First-principles data

DFT-r2SCAN run on RuMg7Gd2 in #123 (remark: the magnetic order is undecided) finished: largest site-resolved magnetic moment = 7.12 Bohr magnetons, μ_0M = 0.71 T, absolute value of the spin polarization at E_F = 11 %, FM stabilisation energy against the most favourable competing order = 0.0 meV per magnetic atom
r²SCAN+U run on α-Bi2O3 in P21/c finished: formation energy per atom = -1.37 eV per atom [experimental value: formation enthalpy -573.2 kJ/mol]
DFT-r2SCAN run on monoclinic lithium zirconium oxide finished: crystal density = 4.19 g/cm3, energy relative to competing phases = -18 meV per atom, cohesive energy = 5.85 eV per atom [experimental value: density 4.15 g/cm³]
mBJ run on antifluorite dilithium sulfide finished: average electron effective mass = 0.44 m0
isotropic Eliashberg theory in PBEsol run on BeIr2YSi in #107 finished: superconducting T_c within the isotropic approximation to Eliashberg theory = 0.0 K
DFT-r2SCAN run on Mg2PtSi in P63/mmc finished: solar-weighted absorptance of a planar surface = 52 %, Q_LSP (−ε′/ε″) at 633 nm = 0.00, reflectance at 633 nm = 48 %, visible light transmittance of a film 10 nm thick = 26 %, difference in reflectivity between polarization directions at a wavelength of 633 nm = 8 points, ⟨ε_2^inter⟩ (λ = 800–2500 nm) = 8.4
r²SCANh run on CaBeS2 in I-42d finished: formation energy per atom = -1.67 eV per atom
DFT-r2SCAN run on ilmenite cadmium metastannate in #148 finished: crystal density = 7.13 g/cm3, energy relative to competing phases = 1 meV per atom, cohesive energy = 4.21 eV per atom [experimental value: CdSnO3 (perovskite type, Pnma): density 7.615 g/cm³ (X-ray cell volume)]
DFT (LDA) run on Ta4NiC in P4/mcc finished: crystal density = 16.14 g/cm3, DOS(E_F) = 0.64 per eV per atom
DFT-PBEsol run on niningerite (magnesium monosulfide) finished: average electron effective mass = 0.34 m0
DFT-HSE06 run on ThSeS in #11 finished: calculated E_g = 1.20 eV
DFT-PBEsol run on Ti2TaC3 in #164 finished: near-Fermi-level density of states (DOS, window half-width ≈ 0.2 eV) = 0.256 states/eV per atom, isotropically averaged Drude plasma energy = 5.254 eV, intraband plasma frequency ω_p (E ∥ ab) = 5.141 eV, intraband plasma frequency ω_p (E ∥ c) = 5.474 eV, (ρλ)_avg over directions = 11.86 10⁻¹⁶ Ω m², basal-plane ρλ = 12.47 10⁻¹⁶ Ω m²
DFT-r2SCAN run on Cs2ThBr6 in Fm-3m finished: atomic volume = 40.3 Å3/atom
DFT-r2SCAN run on Ca5Ag2Cd in I4/mcm finished: net magnetization = 0.00 μB/atom
DFT-r2SCAN run on PbNiTh in #216 finished: crystal density = 11.37 g/cm3, energy relative to competing phases = -102 meV per atom, cohesive energy = 5.04 eV per atom
DFT-r2SCAN run on PbYLi in #186 finished: net magnetization = 0.00 μB/atom
r²SCAN+rVV10 run on Ba2AsCl in #166 finished: net magnetization = 0.00 μB/atom
DFT-PBEsol run on Ru3Ir in P-6m2 finished: room-temperature resistivity = 7.4 micro-ohm cm
DFT-r2SCAN run on Co4Fe3As in #229 finished: calculated E_g = 0.00 eV
PBEsol+DMFT at 600 K, paramagnetic run on CoCaO2 in #166, double counting: following, kelvin: 600 finished: paramagnetic DFT+DMFT gap = 4.4 eV, largest long-time local moment (z component, paramagnetic DMFT) = 2.9 Bohr magnetons, maximum root-mean-square z component of the instantaneous local moment in DMFT = 2.91 Bohr magnetons
Boltzmann equation in PET-OMAD, on a structure that the potential relaxed and DFT didn't run on WTaCsN4 in #173, temperature: 300 finished: coherence fraction κ_C/κ_L at room temperature (MLIP, BTE) = 28 %, fraction of the scattering of heat-carrying phonons arising from four-phonon (4ph) processes at room temperature in a Boltzmann transport calculation with a machine learning interatomic potential (MLIP) = 28 %, mean free path above which phonons carry half of the heat at room temperature (Boltzmann transport, machine-learned potential) = 3.1 nm
DFT-r2SCAN run on RuFeF8 in #12 finished: largest site-resolved magnetic moment = 3.99 Bohr magnetons, μ_0M = 0.00 T, FM stabilisation energy against the most favourable competing order = -68 meV per magnetic atom
DFT-PBEsol run on MoTiSi in #156 finished: frequency of the lowest Γ-point optical mode (negative values denote imaginary frequencies) = 146.6 cm^-1
r²SCAN+D4 run on Ac2GeI2 in #166 finished: net magnetization = 0.00 μB/atom
DFT-PBEsol run on NiW2B2 in #71 finished: crystal density = 14.65 g/cm3, mean nearest-neighbour distance = 2.085 Å, unit-cell edge length a = 3.182 Å, cell parameter along the b axis = 4.532 Å, c = 7.042 Å, mean Ni-site bond distance (CN = 4) = 2.080 Å
DFT-r2SCAN run on CaBaP in #62 finished: atomic volume = 29.8 Å3/atom
DFT-r2SCAN run on Sn2Si4C3Ge3 in #156, N_C defect (site 2 of 3), 11.1% N substitution finished: unit-cell edge length a = 3.671 Å, c = 18.10 Å, average distance from the dopant site to its nearest neighbor = 1.838 Å, volume change per atom = 0.383 %
r²SCAN with independent particles and optB86b-vdW's gap run on α-As2Te3 in C2/m finished: ion-clamped dielectric constant within the independent-particle approximation (IPA) = 48.19, spread of the absorption onset energy E_onset between polarisations = 0.16 eV
rSCAN run on aluminum orthoniobate in #115 finished: calculated E_g (direct) = 2.600 eV
r²SCAN+U+rVV10 run on Fe2OBr4 in #12 finished: crystal density = 4.32 g/cm3, energy relative to competing phases = 78 meV per atom
r²SCAN+rVV10 run on HgAg5SbO6 in #163 finished: photon-energy span of the hyperbolic band = 0.00 eV, chroma = 1, L* value = 56, red–green coordinate a* = -1, b* value = 0.00, solar-weighted absorptance of a planar surface = 76 %
DFT-r2SCAN run on fluorite-type plumbic oxide finished: crystal density = 10.56 g/cm3, energy relative to competing phases = 120 meV per atom, cohesive energy = 3.68 eV per atom, DOS(E_F) = 0.13 per eV per atom [experimental value: PbO2 (P42/mnm): cohesive energy 232 kcal/mol, or 3.35 eV per atom; PbO2 (phase not stated): density 9375 kg/m³ (tetragonal)]